Computed values

Compound	Space group	Case	Functional	MFA antiferromagnetic ordering temperature T_N by total-energy mapping with the HSE06 hybrid functional [K]	θ_CW (HSE06, fit to magnetic configurations) [K]	Magnon bandwidth W from a fit to HSE06 energies of magnetic configurations [meV]	Magnon speed from a fit to HSE06 energies of magnetic configurations [km s⁻¹]
Fe2O(PO4)	C2/c	transition: Néel	HSE06 fit to orders	631	195	140	11.3